DFT results

DFT (r2SCAN) run on LuHf3Be4Ge3Si (space group P-6m2), (10-11) surface finished: surface energy = 2.0 J/m2
r²SCAN+rVV10 run on Ta(100) on a Cu2MgSiSe4(010) substrate finished: shortest distance across = 2.57 Å, interface dipole = -0.39 eV
DFT (r2SCAN) run on NaLi2TlCl6 (sodium lithium thallium chloride) (space group R3, rhombohedral) finished: calculated least direct gap = 2.81 eV, calculated band gap with spin-orbit coupling = 2.76 eV
DFT (r2SCAN) run on Bi6TcO12 (bismuth technetium oxide) (space group P-1, triclinic) finished: net moment = 0.0 μB/atom